Computed values

With DFT (PBEsol), we obtain for Mn2Fe5Ni3 (P2/m) (remark: doubtful) a unit cell volume (10 atoms) of 105.6 Å³.

With r2SCAN meta-GGA, we obtain for cubic BiBAsO₃(BO₃) (P2₁3, #198) a unit-cell volume of 508.8 Å³ and a number of formula units Z of 4.